Simulation summary

Electron carriers in Nb2Ru3Sn2 (R3m, no. 160) was studied in r2SCAN + spin-orbit coupling (remark: The undoped crystal's own electrons and holes change the coefficient by 10 μV/K or more up to 10¹⁸ per cm³ at 300 K, up to 10¹⁹ at 600 K and up to 10²⁰ at 900 K, and the second set's often at heavier doping and lower temperature too. Those values hang on the gap, and on giving electrons and holes the same relaxation time. HSE06 gives these bands a gap of 0.69 eV), where its peak thermoelectric power factor per relaxation time at 300 K equals 7.3 ×10¹⁰ W/(m K² s), its peak thermoelectric power factor per relaxation time at 600 K equals 18 ×10¹⁰ W/(m K² s) and its peak thermoelectric power factor per relaxation time at 900 K equals 27 ×10¹⁰ W/(m K² s).
Within DFT-PBEsol, ScTi3Ag4 (I4mm, no. 107) is found to have a bulk modulus of 118 GPa.
The (100) surface of NaMgAs (P4/nmm) (ending in NaMgAs over NaMgAs, from the bulk band edges) was studied in DFT-r2SCAN, where its E_vac − E_VBM equals 4.49 eV.
C13H16Br2Zr (P-1, no. 2) was studied in r2SCAN+rVV10, where its formation energy relative to the convex hull equals 127 meV per atom, its crystal binding energy relative to isolated atoms equals 4.78 eV/atom and its mass density equals 2.05 g/cm3.
Within DFT-r2SCAN, Ba3Lu4O9 (R3, no. 146) is found to have a mass density of 8.07 g/cm3, a decomposition energy (negative if stable) of -12 meV per atom and a crystal binding energy relative to isolated atoms of 6.55 eV/atom.
Mn2Ni2SiAs (P-6, no. 174) was studied in DFT-r2SCAN, where its mass density equals 7.12 g/cm3, its decomposition energy (negative if stable) equals 25 meV per atom, its crystal binding energy relative to isolated atoms equals 4.35 eV/atom and its density of states at the Fermi level equals 0.38 per eV per atom.
Cu2TiTe3 (Imm2) was studied in DFT-PBEsol, where its lowest Γ-point phonon frequency excluding acoustic modes (imaginary reported as negative) equals 31.22 cm-1.
La4Sb2S3 (P-3m1, no. 164) was studied in HSE06+D3(BJ), where its average volume per atom equals 30.1 Å3/atom.
Within r2SCAN+rVV10 with HSE06 band edges, BaSnO3 (100) covered by hexagonal CdSe (10-10) is found to have a VBM of CdSe relative to BaSnO3 of 2.20 eV and a CBM of CdSe relative to BaSnO3 of 1.07 eV.
Within DFT-HSE06, K6PtAs2 (R-3m, no. 166) is found to have a calculated energy band gap of 0.36 eV.
The (1 0 0) surface plane of Sc4GeS3 (I4/mmm, no. 139) was studied in DFT-r2SCAN, where its r2SCAN molecular adsorption energy of NH3 equals -0.91 eV.
Rn (Im-3m) was studied in HSE06+D3, where its average volume per atom equals 76.7 Å3/atom.
LiEuAsS3 (P21/c, no. 14) was studied in DFT-r2SCAN, where its elastic shear modulus equals 22.8 GPa, its Young modulus equals 56.8 GPa, its lateral contraction ratio ν equals 0.25, its mass density equals 4.22 g/cm3, its bulk modulus (K) equals 36.3 GPa and its A^U equals 0.44.
PbSiC2 (Pmm2, no. 25) was studied in DFT (LDA), where its DOS within ~0.2 eV of EF equals 0.324 states/eV per atom.
Within r2SCAN shifted to the HSE06 gap, Ba2ErCu3O6 (P4/mmm) (remark: 4f levels left out) is found to have a calculated absorption onset energy minus bandgap of 0.68 eV, an energy at which direct absorption first reaches 10 per micrometre of 3.71 eV, an optical absorption coefficient for vertical transitions at a wavelength of 589 nm of 0.00 per μm and an ideal solar cell efficiency for a 0.5 μm thick absorber with direct absorption only of 2.4 %.
Within r2SCAN+U+rVV10 shifted to the HSE06 gap, CsTiSnBr6 (C2) is found to have a n(0) of 1.94, an ε∞ of 3.75, a refractive index at a wavelength of 589 nm of 2.05, a long-wavelength Δn of 0.164, a Δn at 589 nm of 0.280 and an energy at which direct absorption first reaches 1 per micrometre of 2.52 eV.
MgCo6GaC2 (Fm-3m, no. 225) was studied in DFT-r2SCAN, where its formation energy per atom equals 0.04 eV/atom.
The V_Zr defect in BaZrN2 (P4/nmm, no. 129) was studied in DFT-HSE06 (remark: further charges may be stable), where its (3-/4-) charge transition level above the VBM equals 1.74 eV and its (3-/4-) charge transition level below the CBM equals 0.32 eV.
Within DFT-r2SCAN, a Ni3B contact to 3C-SiC (110) is found to have an interfacial energy σ of 1.89 J m⁻².
C20H13BrO5 (P-1, no. 2) was studied in r2SCAN+rVV10, where its number of electrons in occupied 2p states per C atom equals 2.6, its carbon 2p band centre (filled states only, valence band top at zero) equals -5.08 eV, its number of electrons in occupied 1s states per H atom equals 0.7, its hydrogen 1s band centre (filled states only, valence band top at zero) equals -5.45 eV, its number of electrons in occupied 2p states per O atom equals 4.4 and its oxygen 2p band centre (filled states only, valence band top at zero) equals -3.66 eV.
The V_N defect in wurtzite-derived MgGeN2 (Wyckoff site 4a, x = 0.1, y = 0.14, z = 0.41) was studied in r2SCAN with HSE06 band edges, where its emission linewidth at 300 K for hole capture by the 0 charge state equals 0.51 eV.
InAlCl6 (C2, no. 5) ((001) in-plane biaxial strain of +1%) was studied in HSE06+BSE, where its Eb^exc of the direct-exciton ground state equals 1.314 eV, its lowest bright exciton energy equals 4.197 eV and its real part of the complex refractive index at 589 nm with excitonic effects equals 1.940.
GeB3 (Imma, no. 74) was studied in DFT-r2SCAN, where its formation energy relative to the convex hull equals 0.0 meV per atom, its crystal binding energy relative to isolated atoms equals 5.63 eV/atom and its mass density equals 4.10 g/cm3.
ZrTi2Ni9 (R-3m) was studied in DFT-r2SCAN, where its phonon energy at 50% accumulation of the 77 K electrical resistivity equals 20 meV.
Within r2SCAN+rVV10, the AuIn2 (111)–single-layer PtTe2 interface is found to have an unrelaxed separation energy per unit area of 0.612 J m⁻², a monolayer–substrate separation of 2.685 Å, a work function Φ of the contact of 4.191 eV and a VL shift on addition of the two-dimensional layer of 0.312 eV.
LiScPtAl (F-43m, no. 216) was studied in DFT-r2SCAN, where its formation energy per atom equals -0.94 eV/atom.
TiGe2O6 (C2/c, no. 15) was studied in DFT-r2SCAN, where its mean force-constant self-term for Ti equals 393 N/m, its mean force-constant self-term for Ge equals 585 N/m and its mean force-constant self-term for O equals 288 N/m.
GeSi2S6 (C2/c) was studied in DFT-r2SCAN, where its highest polar LO phonon frequency equals 587 cm-1.
The (11-20) surface plane of CaLaNi4Ge2 (P-6m2, no. 187) (4.1 Å thick layer) was studied in r2SCAN+rVV10 (remark: doubtful: it includes the strain energy of another functional's geometry), where its specific surface energy equals 1.54 J m⁻².
CrP4 (C2/c) was studied in DFT-r2SCAN, where its density of states at the Fermi level equals 0.19 per eV per atom.
amorphous Ga9Se82S9 (at.%) was studied in r2SCAN+rVV10 (remark: a learned potential made the glass), where its ρ equals 4.145 g/cm3, its Young modulus equals 14.459 GPa, its average atomic coordination equals 2.247, its average bond length equals 2.352 Å and its formation energy equals -0.057 eV/atom.
Within HSE12s, Sc6AlN7 (Immm, no. 71) is found to have a lowest Γ-point phonon frequency excluding acoustic modes (imaginary reported as negative) of -85.39 cm-1.